Computed values

Calculations on Y2SeSCl2 (space group #25) with LDA yield a computed band-gap energy of 2.41 eV.
With HSE06, we obtain for Gd2W3O12 (space group P213) a computed band-gap energy of 6.30 eV.